{"compound": "Ni2AgSn", "space_group": "F-43m, cubic", "method": "DFT-r2SCAN", "cell volume V [Å³]": 234.3, "number of formula units Z": 4}
{"compound": "TiNbCuAl3", "space_group": "R3m", "method": "DFT (LDA)", "volume of the conventional unit cell (hexagonal axes, Z = 3) [Å³]": 259.7}